Crystal	Space group	System	Functional	Remark	Surface energy [J/m²]
MgTiPt2	Fm-3m	(110) surface	DFT (PBEsol)	-	1.4
Ho3CO2	C2/c	(131) facet	DFT (r2SCAN)	-	1.2
Pd2BaGe	R-3m	(11-20) facet, 8.7 Å film	r²SCAN+rVV10	doubtful: it includes the strain energy of another functional's geometry	1.1
PbSiP2	I-42d	(110) facet	r²SCAN+rVV10	-	0.7
GaTi3C2	P63/mmc	(20-21) facet	DFT (r2SCAN)	-	2.2
Ni3MnZrSc	R3m	(21-31) facet	DFT (r2SCAN)	-	2.1
Cd3Cs2Te4	Ibam	(001) facet	r²SCAN+rVV10	may be polar	0.7
TiRu2Pt2Al3	P4mm	(110) surface, 10.9 Å film	SOGGA	doubtful: it includes the strain energy of another functional's geometry	2.1
Hf2Ta2C3	R-3m	(10-14) surface	DFT (LDA)	-	3.0
Ti8SnO	C2221	(110) surface	DFT (r2SCAN)	perhaps lowered by a distortion	1.9
dizinc stannate (Zn2SnO4)	P4122	(110) facet	DFT (r2SCAN)	-	1.2
Pd5Sr	P6/mmm	(20-21) facet	r²SCAN+rVV10	-	1.6
Tl2Ge2O7	P21/c	(100) facet	DFT (r2SCAN)	-	0.7
Pt3Co	Pm-3m	(111) facet, 4.4 Å film	hybrid DFT (HSE06)	doubtful: it includes the strain energy of another functional's geometry	1.7
Ni3CoSc4	P4/mmm	(110) facet, 6.6 Å film	DFT (r2SCAN)	doubtful	1.6
BaFe2Al9	P6/mmm	(10-10) surface, ending in half a plane of BaAl over 2 Al	DFT (r2SCAN)	-	1.3
Al3InP2Sb2	R3m	(11-20) facet, 10.5 Å film	r²SCAN+SOC	doubtful: it includes the strain energy of another functional's geometry	0.6
RuTa2	I4/mmm	(103) facet, outermost layer RuTa2, subsurface RuTa2	DFT (r2SCAN)	-	2.5
IrRu2B2	P4/mbm	(100) facet	DFT (r2SCAN)	-	2.6
Zn2Ir3Y3Mg	Amm2	(010) facet, 12.2 Å film	DFT (PBEsol)	-	1.6
InSc2S	R3m	(11-20) facet, 5.3 Å film	DFT (r2SCAN)	-	1.1
In3AuMg6	P21/m	(10-2) facet	DFT (r2SCAN)	-	0.7
body-centered tetragonal protactinium metal	-	(101) facet, outermost layer Pa, subsurface Pa	DFT (r2SCAN)	-	1.8
CuLa4O7	C2/m	(20-3) facet	DFT (r2SCAN)	-	0.9
Ti2MoGe2	P4/mbm	(101) surface, 12.3 Å film	r²SCAN+SOC	doubtful: it includes the strain energy of another functional's geometry	2.2
ZnEu2Ge3	P63/mmc	(10-13) facet	DFT (r2SCAN)	-	0.9
MgGeP2	I-42d	(001) surface, ending in half a plane of P over MgGe	DFT (r2SCAN)	-	1.0
Mn2WB4	Immm	(011) facet, outermost layer half a layer of W, subsurface Mn	DFT (r2SCAN)	-	2.9
SnY3Se2	C2/c	(10-1) facet	DFT (r2SCAN)	-	0.6
Ta2CoB2	Immm	(121) surface	DFT (r2SCAN)	-	3.5
AlLiGe6	P-1	(110) facet	r²SCAN+rVV10	-	1.1
Au4Er	I4/m	(110) facet, 4.7 Å film	PET-OMat-S (machine-learned potential)	-	0.8